With r²SCAN, we obtain for sodium calcium tantalum oxide (Na₂Ca₃Ta₂O₉) in R32, rhombohedral an electronic permittivity of 3.35, an ionic permittivity of 9.08, a refractive index of 1.83, a birefringence of 0.064, a reflectance below the gap of 0.086 and an electronic polarisability of 23.5 Å³ per formula unit. With PBE0, we obtain for a Zr_Ga-Ti_Ga pair in beta-gallium oxide in C2/m, monoclinic a transition level above valence band (+2/+1) of 3.53 eV. Calculations on strontium indium rhodium oxide (Sr₂InRhO₆) in Fm3̄m, cubic with r²SCAN yield a magnetisation of 0.18 T and a spin polarisation at Fermi level of -100 %. Calculations on intermetallic CuPbBi in F4̄3m, cubic (3 GPa) with CHGNet 0.3.0 (machine-learned potential) yield a lowest optical phonon at the zone centre (negative if imaginary) of 49.93 cm⁻¹. Calculations on C₁₁H₁₄ClN₃O₂S in P1̄, triclinic with r²SCAN+rVV10 yield a mean Bader charge (C) of 0.34 e, a mean Bader charge (H) of 0.18 e, a mean Bader charge (O) of -1.25 e, a mean Bader charge (N) of -1.31 e, a mean Bader charge (S) of 0.36 e and a mean Bader charge (Cl) of -0.25 e. With r²SCAN, we obtain for Y2WIr3 in R-3m a formation energy of -0.77 eV per atom. Calculations on intermetallic Cu₄Ag₃ in I4/mmm, tetragonal with r²SCAN yield an elastic constant (C11) of 159 GPa, an elastic constant (C12) of 102 GPa, an elastic constant (C13) of 122 GPa, an elastic constant (C33) of 139 GPa, an elastic constant (C44) of 62.8 GPa and an elastic constant (C66) of 50.4 GPa. With r²SCAN+rVV10, we obtain for CsTiPS₅ in P1̄, triclinic an energy above hull of 0.0 meV/atom, a cohesive energy of 4.19 eV/atom and a density of 2.94 g/cm³. Calculations on K₂B₂S₅ in Aea2, orthorhombic with HSE yield a volume of 33.6 Å³ per atom. Calculations on hafnium tin selenide (HfSn₂Se₆) in R3̄, rhombohedral with r²SCAN+D3(BJ) yield a lowest optical phonon at the zone centre (negative if imaginary) of 28.41 cm⁻¹. Calculations on molybdenite (molybdenum disulfide) in P6₃/mmc, hexagonal with r²SCAN yield a band gap's slope at 300 K (by vibrations at a fixed lattice) of -0.17 meV/K, a band gap's zero point shift (by vibrations at a fixed lattice) of -40 meV and a band gap's shift at 300 K (by vibrations at a fixed lattice) of -70 meV. With r²SCAN+rVV10 with HSE06 band edges, we obtain for the cubic Ca₃SnO(110)/orthorhombic Si₂N₂O(110) interface a valence offset (film less substrate) of 3.43 eV and a conduction offset (film less substrate) of -2.98 eV.